Calculated properties

* BaAu2Ga2 [I4/mmm]: vdW-DF2 electronic DOS in a window of about ±0.2 eV centered on the Fermi energy 0.666 states/eV per atom
* K2SnSe2S [C2/m, No. 12]: r2SCAN+rVV10 STH level depth 1.70 eV, hole self-trapping energy 0.55 eV
* MgV4O8F4 [P1, No. 1]: r2SCAN+U bulk modulus K 56 GPa
* V2CrGaO6 [R3, No. 146]: HSE12s largest atomic spin magnetic moment 2.838 μ_B